First-principles data

When SrRhPdSn2 in P4/nmm is calculated with DFT-r2SCAN, the energy above hull (E_hull) is 0.0 meV/atom, the energy of cohesion is 4.30 eV atom⁻¹, the DOS at E_F is 0.39 per eV per atom, the band-structure Sommerfeld coefficient γ_band is 4.60 mJ/(mol K²), the calculated density is 7.84 g/cc and the spin-orbit-corrected formation energy per atom is -0.721 eV atom⁻¹.
We ran DFT-r2SCAN on Ra2YbB6O12 in R-3 and found that its energy above hull (E_hull) is 0.0 meV/atom, its energy of cohesion is 6.50 eV atom⁻¹, its DOS at E_F is 0.15 per eV per atom, its band-structure Sommerfeld coefficient γ_band is 7.3 mJ/(mol K²), its calculated density is 5.36 g/cc and its spin-orbit-corrected formation energy per atom is -2.867 eV atom⁻¹.
We ran DFT-r2SCAN on MnFe6P4 in P-6m2 and found that its energy above hull (E_hull) is 58 meV/atom, its energy of cohesion is 4.42 eV atom⁻¹, its DOS at E_F is 0.53 per eV per atom, its band-structure Sommerfeld coefficient γ_band is 13.6 mJ/(mol K²) and its calculated density is 6.78 g/cc.
When Ta2RhPt in I4/mmm is calculated with DFT-r2SCAN, the energy above hull (E_hull) is 0.0 meV/atom, the energy of cohesion is 7.39 eV atom⁻¹, the DOS at E_F is 0.62 per eV per atom, the band-structure Sommerfeld coefficient γ_band is 5.88 mJ/(mol K²), the calculated density is 17.29 g/cc and the spin-orbit-corrected formation energy per atom is -0.628 eV atom⁻¹.
We ran r2SCAN+rVV10 on CaInGaBi in Pmmm and found that its energy above hull (E_hull) is 123 meV/atom, its energy of cohesion is 3.00 eV atom⁻¹, its DOS at E_F is 0.39 per eV per atom, its band-structure Sommerfeld coefficient γ_band is 3.64 mJ/(mol K²), its calculated density is 7.02 g/cc and its spin-orbit-corrected formation energy per atom is -0.388 eV atom⁻¹.
When Cu3Cr4S8 in R3m is calculated with DFT-r2SCAN, the energy above hull (E_hull) is 34 meV/atom, the energy of cohesion is 4.08 eV atom⁻¹, the DOS at E_F is 0.35 per eV per atom, the band-structure Sommerfeld coefficient γ_band is 12.3 mJ/(mol K²) and the calculated density is 4.26 g/cc.
We ran DFT-r2SCAN on Yb2InGe2 in P4/mbm and found that its energy above hull (E_hull) is 0.0 meV/atom, its energy of cohesion is 3.56 eV atom⁻¹, its DOS at E_F is 0.88 per eV per atom, its band-structure Sommerfeld coefficient γ_band is 10.35 mJ/(mol K²), its calculated density is 8.90 g/cc and its spin-orbit-corrected formation energy per atom is -0.735 eV atom⁻¹.
We ran DFT-r2SCAN on Ca3Pd4Bi2 in C2/m and found that its energy above hull (E_hull) is 78 meV/atom, its energy of cohesion is 3.73 eV atom⁻¹, its DOS at E_F is 0.26 per eV per atom, its band-structure Sommerfeld coefficient γ_band is 5.49 mJ/(mol K²), its calculated density is 7.52 g/cc and its spin-orbit-corrected formation energy per atom is -0.675 eV atom⁻¹.
When Sr3La3Au4 in Amm2 is calculated with DFT-r2SCAN, the energy above hull (E_hull) is 54 meV/atom, the energy of cohesion is 3.75 eV atom⁻¹, the DOS at E_F is 0.76 per eV per atom, the band-structure Sommerfeld coefficient γ_band is 17.9 mJ/(mol K²), the calculated density is 7.90 g/cc and the spin-orbit-corrected formation energy per atom is -0.687 eV atom⁻¹.
When Mo3Cr13 in Amm2 is calculated with DFT-r2SCAN, the energy above hull (E_hull) is 85 meV/atom, the energy of cohesion is 3.80 eV atom⁻¹, the DOS at E_F is 0.19 per eV per atom, the band-structure Sommerfeld coefficient γ_band is 7.0 mJ/(mol K²) and the calculated density is 7.42 g/cc.
When Sc3MgZn8 in P3m1 is calculated with DFT-r2SCAN, the energy above hull (E_hull) is 4 meV/atom, the energy of cohesion is 2.48 eV atom⁻¹, the DOS at E_F is 0.51 per eV per atom, the band-structure Sommerfeld coefficient γ_band is 14.3 mJ/(mol K²) and the calculated density is 5.76 g/cc.
We ran r2SCAN+rVV10 on Y3BBi in Pm-3m and found that its energy above hull (E_hull) is 69 meV/atom, its energy of cohesion is 4.98 eV atom⁻¹, its DOS at E_F is 0.53 per eV per atom, its band-structure Sommerfeld coefficient γ_band is 6.25 mJ/(mol K²), its calculated density is 6.38 g/cc and its spin-orbit-corrected formation energy per atom is -0.579 eV atom⁻¹.
We ran r2SCAN+rVV10 on TaSiTe in P4/nmm and found that its energy above hull (E_hull) is 57 meV/atom, its energy of cohesion is 5.65 eV atom⁻¹, its DOS at E_F is 0.39 per eV per atom, its band-structure Sommerfeld coefficient γ_band is 2.73 mJ/(mol K²), its calculated density is 8.88 g/cc and its spin-orbit-corrected formation energy per atom is -0.424 eV atom⁻¹.
When SrIn2Ga2 in I4/mmm is calculated with DFT-r2SCAN, the energy above hull (E_hull) is 57 meV/atom, the energy of cohesion is 2.84 eV atom⁻¹, the DOS at E_F is 0.27 per eV per atom, the band-structure Sommerfeld coefficient γ_band is 3.15 mJ/(mol K²) and the calculated density is 5.95 g/cc.
When TiRu6Si5 in Cmmm is calculated with DFT-r2SCAN, the energy above hull (E_hull) is 19 meV/atom, the energy of cohesion is 6.23 eV atom⁻¹, the DOS at E_F is 0.10 per eV per atom, the band-structure Sommerfeld coefficient γ_band is 2.8 mJ/(mol K²) and the calculated density is 8.71 g/cc.
We ran DFT-r2SCAN on Mn2VAl in Fm-3m and found that its energy above hull (E_hull) is 0.0 meV/atom, its energy of cohesion is 4.04 eV atom⁻¹, its DOS at E_F is 0.42 per eV per atom, its band-structure Sommerfeld coefficient γ_band is 3.96 mJ/(mol K²) and its calculated density is 5.62 g/cc.